DFT results

| formula | space group | method | total magnetic moment [μB per formula unit] |
|---|---|---|---|
| Zr2N | P42/mnm, No. 136 | r²SCAN+rVV10 | 0.00 |